YTa₄C₄ (I4/m) / r2SCAN / interband ε2 (0.5 eV) 34 / interband ε2 (0.75 eV) 35 / interband ε2 (1 eV) 34 / interband ε2 (1.25 eV) 29 / interband ε2 (1.5 eV) 28 / interband ε2 (2 eV) 18